First-principles data

According to r2SCAN, harmonic, hafnia (HfO2) (R-3, #148) has a first phonon band gap edge ratio from r2SCAN (upper/lower, 1 when there is no gap) of 1, an E_ZPE (r2SCAN) of 67.1 meV atom⁻¹ and a r2SCAN vibrational entropy at 298 K of 60.9 J/(mol K). In experiments on HfO2 (phase not stated), the standard entropy is 59.37 J/(mol K) (298 K).

According to DFT (r2SCAN), intermetallic Ca₃Pt₂Ag (Cmmm, #65) has an E_above_hull of 36 meV atom⁻¹, an E_coh of 4.16 eV per atom, an electronic density of states at the Fermi level N(E_F) of 0.28 per eV per atom, a band-structure Sommerfeld coefficient γ_band of 3.96 mJ/(mol K²), a density of 7.77 g/cm3 and a formation energy with SOC of -0.701 eV per atom.

According to PET-OMat, harmonic, at constant volume, on a structure that the potential relaxed and DFT didn't, the gadolinium ruthenium oxide Gd₂RuO₅ (Pnma, #62) has a harmonic heat capacity at 298 K by a learned potential of 164.8 J/(mol K).

According to DFT (r2SCAN), Rb2YPuO6 (Fm-3m) has a phonon entropy S_ph(50 K) of 21 J/(mol K), a phonon entropy S_ph(100 K) of 76 J/(mol K), a phonon entropy S_ph(200 K) of 180 J/(mol K), a phonon entropy S_ph(298 K) of 260 J/(mol K), a phonon entropy S_ph(600 K) of 419 J/(mol K) and a phonon entropy S_ph(1000 K) of 542 J/(mol K).